Calculated properties

We ran DFT-r2SCAN on CuThAsO (space group P4/nmm) and found that its conventional cell volume is 132.9 Å³ and its number of atoms in the cell is 8.
We ran DFT-r2SCAN on Co₃CaB₂ (space group P6/mmm) and found that its cell volume V is 63.36 Å³ and its number of atoms in the cell is 6.
We ran PET-OMAD-S (machine-learned potential) on AlGaInSb₃ (space group Imm2) and found that its volume of the unit cell is 367.9 Å³ and its number of formula units Z is 2.
We ran revPBE on ordered BaTi₀.₅Zr₀.₅O₃ (space group Fm3̄m) and found that its unit-cell volume is 571.5 Å³ and its number of atoms in the cell is 40.
When AlTi₄O₂ (space group P6₃/mmc) is calculated with DFT-r2SCAN, the unit cell volume (Z = 2) is 175.1 Å³.
We ran DFT (LDA) on alpha2-trititanium aluminide and found that its cell volume V (8 atoms) is 124.7 Å³.
We ran r²SCAN+D3 on tetragonal bismuth oxyiodide (space group P4/nmm) and found that its unit cell volume is 147.8 Å³ and its number of formula units Z is 2.
When germanium disulfide (GeS₂) (space group I4̄2d) is calculated with WC, the unit-cell volume is 281.4 Å³ and the number of atoms in the cell is 12.